cubic ordered ZnTe0.75Se0.25 (P-43m, no. 215), Cu at the Zn position
functional: the study of a defect (r2SCAN+rVV10, against HSE06's band edges, with one trapped carrier's self-interaction removed)
mid-gap defect formation energy in the most favourable chemical-potential limit: -0.02 eV

cubic Be4PoTe3 (P-43m, no. 215), interstitial H atom
functional: the study of a defect (r2SCAN+rVV10, against HSE06's band edges)
mid-gap defect formation energy in the most favourable chemical-potential limit: 1.80 eV

Bi2O2(SO4) (C2/c), interstitial F
functional: the study of a defect (r2SCAN, against HSE06's band edges)
mid-gap defect formation energy in the most favourable chemical-potential limit: 1.26 eV
energy to form the interstitial from its elemental reservoir at a mid-gap Fermi level: -1.55 eV

rhombohedral In7Te10 (R32, no. 155), interstitial I atom
functional: the study of a defect (r2SCAN+rVV10, against HSE06's band edges)
mid-gap defect formation energy in the most favourable chemical-potential limit: 1.40 eV
energy to form the interstitial from its elemental reservoir at a mid-gap Fermi level: 0.34 eV

Tl8Ge5O14 (R-3c), N on O's site
functional: the study of a defect (r2SCAN, against HSE06's band edges, with one trapped carrier's self-interaction removed)
mid-gap defect formation energy in the most favourable chemical-potential limit: 2.05 eV

orthorhombic Be4CdPo3Te2 (Imm2, no. 44), interstitial H atom
functional: the study of a defect (r2SCAN, against HSE06's band edges)
mid-gap defect formation energy in the most favourable chemical-potential limit: 0.87 eV

Ti2Sn3O10 (Cmm2), Sc on Ti's site
functional: the study of a defect (r2SCAN, against HSE06's band edges, with one trapped carrier's self-interaction removed)
mid-gap defect formation energy in the most favourable chemical-potential limit: 0.43 eV

tetragonal Mg2CdZn2Te5 (I-4m2, no. 119), Cu at the Zn position
functional: the study of a defect (r2SCAN+rVV10, against HSE06's band edges, with one trapped carrier's self-interaction removed)
mid-gap defect formation energy in the most favourable chemical-potential limit: 0.09 eV
E_form (lowest-energy defect site, midgap E_F, growth conditions favouring the defect): 0.09 eV

Sb2Te3 (R-3m), Pb on Sb's site
functional: the study of a defect (r2SCAN+rVV10, against HSE06's band edges)
mid-gap defect formation energy in the most favourable chemical-potential limit: -0.15 eV
E_form (lowest-energy defect site, midgap E_F, growth conditions favouring the defect): -0.15 eV

tetragonal Sr3P2 (I-42d, no. 122), Ge at the P position
functional: the study of a defect (r2SCAN+rVV10, against HSE06's band edges)
mid-gap defect formation energy in the most favourable chemical-potential limit: 0.51 eV

orthorhombic BaTiO3 (Amm2, no. 38), interstitial Ag atom
functional: the study of a defect (r2SCAN, against HSE06's band edges)
mid-gap defect formation energy in the most favourable chemical-potential limit: 5.61 eV

zincblende InAs (F-43m, no. 216), Fe at the In position
functional: the study of a defect (r2SCAN+rVV10, against HSE06's band edges)
mid-gap defect formation energy in the most favourable chemical-potential limit: 1.05 eV

tetragonal Mg3BN3 (P4/mmm, no. 123), interstitial K atom
functional: the study of a defect (r2SCAN, against HSE06's band edges)
mid-gap defect formation energy in the most favourable chemical-potential limit: 5.37 eV

B8 MgTe, F at the Te position
functional: the study of a defect (r2SCAN+rVV10, against HSE06's band edges)
mid-gap defect formation energy in the most favourable chemical-potential limit: 0.88 eV

Ge4TeSe3 (Pmn21), interstitial H
functional: the study of a defect (r2SCAN+rVV10, against HSE06's band edges)
mid-gap defect formation energy in the most favourable chemical-potential limit: 1.55 eV